DFT results

We ran r²SCAN on MnB (space group Cmcm) and found that its cell volume V (8 atoms) is 66.72 Å³ and its volume per atom is 8.340 Å³. When SrNbNO2 (space group P4/mmm, no. 123) is calculated with LDA, the unit cell volume is 64.26 Å³, the number of formula units Z is 1 and the volume per atom is 12.85 Å³.